Computed values

DFT-r2SCAN run on SrCu2O2 (space group I4_1/amd) finished: bulk modulus K = 83 GPa